Calculated properties

- tetragonal ZnP2, at T = 600 K: r2SCAN meta-GGA lattice thermal conductivity along the a axis 9.3 W m⁻¹ K⁻¹, lattice thermal conductivity κl in the b direction 9.3 W m⁻¹ K⁻¹, c-axis phonon thermal conductivity kph 8.2 W m⁻¹ K⁻¹
- ZrTaVO6 (space group P42nm), at T = 300 K: r2SCAN+U lattice thermal conductivity along the a axis 7.7 W m⁻¹ K⁻¹, lattice thermal conductivity κl in the b direction 7.7 W m⁻¹ K⁻¹, c-axis phonon thermal conductivity kph 6.4 W m⁻¹ K⁻¹
- U2ZrS5 (space group Pnma), at T = 300 K: r2SCAN meta-GGA lattice thermal conductivity along the a axis 1.7 W m⁻¹ K⁻¹, lattice thermal conductivity κl in the b direction 3.0 W m⁻¹ K⁻¹, c-axis phonon thermal conductivity kph 2.2 W m⁻¹ K⁻¹
- Sr2CoInO5 (space group Cmc21), at T = 600 K: r2SCAN+U lattice thermal conductivity along the a axis 2.4 W m⁻¹ K⁻¹, lattice thermal conductivity κl in the b direction 1.4 W m⁻¹ K⁻¹, c-axis phonon thermal conductivity kph 1.4 W m⁻¹ K⁻¹
- Cs2La2CeS6 (space group C2/m), at T = 300 K: r2SCAN+rVV10 κph 2.1 W m⁻¹ K⁻¹, kL (no isotope scattering) 2.1 W m⁻¹ K⁻¹, κL at 100 nm grain size 1.7 W m⁻¹ K⁻¹, lattice thermal diffusivity 1.8 mm²/s, volumetric specific heat at constant volume 1.15 MJ/(m³ K), heat-capacity-weighted anharmonic phonon linewidth as a percentage of frequency 1.7
- LaOSe (space group Cmce), at 300 K: r2SCAN meta-GGA κph 2.9 W m⁻¹ K⁻¹, kL (no isotope scattering) 2.9 W m⁻¹ K⁻¹, κL at 100 nm grain size 2.3 W m⁻¹ K⁻¹, lattice thermal diffusivity 1.6 mm²/s, volumetric specific heat at constant volume 1.79 MJ/(m³ K), heat-capacity-weighted anharmonic phonon linewidth as a percentage of frequency 3.3
- NiAs2O4 (space group P42/mbc), at T = 600 K: r2SCAN+U lattice thermal conductivity along the a axis 2.6 W m⁻¹ K⁻¹, lattice thermal conductivity κl in the b direction 2.6 W m⁻¹ K⁻¹, c-axis phonon thermal conductivity kph 4.5 W m⁻¹ K⁻¹
- SrAu2Te2 (space group P-3m1), at T = 300 K: r2SCAN+rVV10 (remark: metallic, and in good metals electrons carry most of the heat; the lattice part leaves out scattering by electrons, so may be too high) lattice thermal conductivity along the a axis 0.92 W m⁻¹ K⁻¹, lattice thermal conductivity κl in the b direction 0.92 W m⁻¹ K⁻¹
- MnAl2O4 (space group Imma), at T = 300 K: r2SCAN+U lattice thermal conductivity along the a axis 15 W m⁻¹ K⁻¹, lattice thermal conductivity κl in the b direction 15 W m⁻¹ K⁻¹, c-axis phonon thermal conductivity kph 15 W m⁻¹ K⁻¹
- BaY2PtO5 (space group P4/mbm), at 300 K: r2SCAN meta-GGA lattice thermal conductivity along the a axis 2.9 W m⁻¹ K⁻¹, lattice thermal conductivity κl in the b direction 2.9 W m⁻¹ K⁻¹, c-axis phonon thermal conductivity kph 3.9 W m⁻¹ K⁻¹
- TiFe4Si3 (space group P4/mmm), at T = 300 K: r2SCAN meta-GGA κph 43 W m⁻¹ K⁻¹, kL (no isotope scattering) 47 W m⁻¹ K⁻¹, κL at 100 nm grain size 29 W m⁻¹ K⁻¹, lattice thermal diffusivity 13 mm²/s, volumetric specific heat at constant volume 3.22 MJ/(m³ K), heat-capacity-weighted anharmonic phonon linewidth as a percentage of frequency 0.27
- Ag2CuTaTe4 (space group P-42m), at T = 600 K: r2SCAN+rVV10 lattice thermal conductivity along the a axis 1.1 W m⁻¹ K⁻¹, lattice thermal conductivity κl in the b direction 1.1 W m⁻¹ K⁻¹, c-axis phonon thermal conductivity kph 1.5 W m⁻¹ K⁻¹
- Bi2MgPtO6 (space group P21/c), at T = 600 K: r2SCAN meta-GGA lattice thermal conductivity along the a axis 2.7 W m⁻¹ K⁻¹, lattice thermal conductivity κl in the b direction 1.9 W m⁻¹ K⁻¹, c-axis phonon thermal conductivity kph 2.4 W m⁻¹ K⁻¹
- LaCu3S3 (space group R-3), at T = 300 K: r2SCAN meta-GGA κph 1.4 W m⁻¹ K⁻¹, kL (no isotope scattering) 1.4 W m⁻¹ K⁻¹, κL at 100 nm grain size 1.1 W m⁻¹ K⁻¹, lattice thermal diffusivity 0.68 mm²/s, volumetric specific heat at constant volume 2.06 MJ/(m³ K), heat-capacity-weighted anharmonic phonon linewidth as a percentage of frequency 5.1
- NaLa2IrO6 (space group P21/c), at 300 K: r2SCAN meta-GGA lattice thermal conductivity along the a axis 2.9 W m⁻¹ K⁻¹, lattice thermal conductivity κl in the b direction 3.0 W m⁻¹ K⁻¹, c-axis phonon thermal conductivity kph 3.0 W m⁻¹ K⁻¹
- BiSbTe3 (space group R3m), at T = 300 K: r2SCAN+rVV10 κph 1.4 W m⁻¹ K⁻¹, kL (no isotope scattering) 1.4 W m⁻¹ K⁻¹, κL at 100 nm grain size 1.1 W m⁻¹ K⁻¹, lattice thermal diffusivity 1.2 mm²/s, volumetric specific heat at constant volume 1.20 MJ/(m³ K), heat-capacity-weighted anharmonic phonon linewidth as a percentage of frequency 2.8; vs experiment: BiSbTe3 (R-3m): thermal conductivity 1 W/(m K) (lattice part, p-type)